Calculated properties

Task: estimate the HSEsol result for CsMgP in P4/nmm.
Answer: calculated band gap 1.93 eV

Q: What does AM05 give for orthorhombic TiCrRu₅Ir in Amm2, No. 38?
A: The cell volume per atom is 13.4 Å³/atom.

Q: What does r2SCAN with HSE06 band edges give for a Li atom occupying a Mg lattice site (Li(Mg)) in tetragonal MgZn₃Se₄ in I4̄2m, No. 121 (remark: further charges may be stable)?
A: The (0/-) defect level above the top of the valence band is 0.39 eV and the (0/-) defect level below the bottom of the conduction band is 2.29 eV.

Task: estimate the r2SCAN result for the (100) surface of cubic BaIrP in P2₁3, No. 198 (Ir termination above Ba).
Answer: direction-averaged surface stress (tensile positive) 0.5 N/m

Task: estimate the HSE06 result for rhombohedral In₄BPSb₄ in R3m, No. 160.
Answer: calculated band gap 0.00 eV

Q: What does r2SCANh give for YNbO4 in I41/amd?
A: The calculated band gap is 5.47 eV.
When YNbO4 (C2/c) is measured, the optical gap is 4.3 eV (luminescence excitation spectrum).

Task: estimate the r2SCAN+D3(BJ)-ATM result for the (100) surface of tetragonal RhPdAs in P4/nmm, No. 129 (9.6 Å film).
Answer: work function 4.77 eV

Q: What does r2SCAN with HSE06 band edges give for Be on B's site in Ba7Zr(BO3)6 in R-3 (in the growth that favours it most)?
A: The E_form (EF at midgap) is 0.45 eV.